First-principles data

With r2SCAN, we obtain for orthorhombic Sr3Ir4Ge4 [Immm] a per-atom electron population of the occupied Ir(5d) states of 8.3, a mean energy of the filled iridium 5d states measured from the Fermi level of -2.58 eV, a per-atom electron population of the occupied Ge(4s) states of 1.5, a mean energy of the filled germanium 4s states measured from the Fermi level of -9.12 eV, a per-atom electron population of the occupied Ge(4p) states of 3.0 and a mean energy of the filled germanium 4p states measured from the Fermi level of -3.43 eV.

With r2SCAN, we obtain for cubic double perovskite Sr2InSbO6 a per-atom electron population of the occupied In(5s) states of 0.4, an occupied In 5s band center relative to the valence band maximum of -5.84 eV, a per-atom electron population of the occupied In(5p) states of 0.7, an occupied In 5p band center relative to the valence band maximum of -3.56 eV, a per-atom electron population of the occupied Sb(5s) states of 0.6 and an occupied Sb 5s band center relative to the valence band maximum of -7.76 eV.